crystal & space group & functional & result \\
\hline
CoSi$_2$Y & No. 194 & r2SCAN meta-GGA & unit cell volume 127.0 Å³; number of atoms in the cell 8 \\
Sb3Se2 & R-3m & r2SCAN+rVV10 & unit cell volume (hexagonal axes) 415.7 Å³; number of atoms in the cell 15; volume per atom 27.71 Å³ \\